Computed values

Formula, Symmetry, Theory, Remark, Result
ordered Hf0.5Zr0.5O2, I-4m2, DFT (LDA), -, unit cell volume 164.6 Å³; number of atoms in the cell 12
C7H3F2Sb, P2_1/m, r²SCAN+D3(BJ), -, cell volume 331.7 Å³; number of atoms in the cell 26
ZnBeO2, I-42d, DFT (r2SCAN), -, cell volume 143.7 Å³; number of formula units Z 4
PtMg3, Pm-3m, PET-OMat-S (machine-learned potential), -, cell volume 71.93 Å³; number of atoms in the cell 4
B82 Ni2In, -, DFT-PBE, -, cell volume 85.12 Å³; number of atoms in the cell 6; volume per atom 14.19 Å³
ordered Cs0.6Na0.4Cl, P4/mmm, DFT (LDA), -, cell volume V (10 atoms) 267.7 Å³
Mg10Pd9Au2, I4mm, DFT (r2SCAN), -, cell volume V 671.2 Å³; number of atoms in the cell 42
MnAu3Te4, P-43m, r²SCAN+rVV10, -, volume of the conventional unit cell (Z = 1) 212.2 Å³; volume per atom 26.53 Å³
AuSn4As2, P-1, r²SCAN+rVV10, -, volume of the conventional unit cell (Z = 1) 177.0 Å³
Pd8AsP2, C2/m, DFT (r2SCAN), -, unit cell volume (Z = 2) 325.2 Å³
SrSbAsO6, P312, DFT (LDA), -, volume of the unit cell (9 atoms) 118.5 Å³
MnAlSi, I4mm, r²SCAN+rVV10, -, unit-cell volume (6 atoms) 70.92 Å³
silver orthoborate-I, R32, hybrid DFT (HSE06), -, cell volume V (hexagonal axes) 304.1 Å³; number of formula units Z 3
Y3Ru2Zn, P4/mmm, DFT-PBEsol, -, cell volume (6 atoms) 119.8 Å³
calcium monophosphide, P-62m, DFT (r2SCAN), -, unit cell volume (12 atoms) 289.2 Å³; volume per atom 24.10 Å³
CrPtAs, P-62m, SevenNet-0 (machine-learned potential), -, unit cell volume (Z = 3) 150.5 Å³
K6FeBi5, Pmmn, DFT-PBE, -, volume of the unit cell 1009 Å³; number of formula units Z 2
CsCuCd2Ga6Sn8Te8, R-3m, r²SCAN+rVV10, -, "unit cell volume (hexagonal axes, Z = 3) 2857 Å³"
rock-salt YSb, Fm-3m, DFT (r2SCAN), -, cell volume V (Z = 4) 239.1 Å³; volume per atom 29.89 Å³
RbMg4Bi3, P4/mmm, DFT-PBEsol, -, cell volume V 255.1 Å³; number of formula units Z 1
Ag3In, P-3m1, DFT (r2SCAN), -, conventional cell volume 75.50 Å³; number of atoms in the cell 4
MgCuP, P-62m, DFT-PBEsol, -, unit cell volume 129.2 Å³; number of formula units Z 3; volume per atom 14.36 Å³
Cs4Au6S5, P31m, PBEsol+D3(BJ), doubtful: it relaxed to a cell whose proportions differ from the given one's by over 8%, volume of the unit cell 407.6 Å³; number of formula units Z 1
Nb4InC2Se, P-6m2, PET-OMAD-S (machine-learned potential), -, unit cell volume (8 atoms) 119.6 Å³
ZnTi(BO3)2, R-3, DFT (r2SCAN), -, "cell volume V (hexagonal axes, 30 atoms) 273.3 Å³"
Hg3Be5S7Se, P3m1, hybrid DFT (HSE06), -, volume of the unit cell (16 atoms) 296.5 Å³
Cs2ZnHfS4, Fddd, DFT-PBE, -, volume of the conventional unit cell (64 atoms) 2214 Å³; volume per atom 34.60 Å³
A15 trivanadium silicide, Pm-3n, DFT-PBE, -, unit cell volume (8 atoms) 104.0 Å³
Sr2ZnBi2, Cmc21, DFT (r2SCAN), -, unit-cell volume 681.2 Å³; number of atoms in the cell 20
Nb2SnS2Se4, P3m1, r²SCAN+D3(BJ), -, unit cell volume (Z = 1) 201.3 Å³
LaTlSeTe, R3m, PET-OMat-S (machine-learned potential), -, cell volume (hexagonal axes) 427.4 Å³; number of formula units Z 3
Hf5Zn3, P4/mmm, DFT (r2SCAN), -, volume of the unit cell 152.4 Å³; number of atoms in the cell 8; volume per atom 19.05 Å³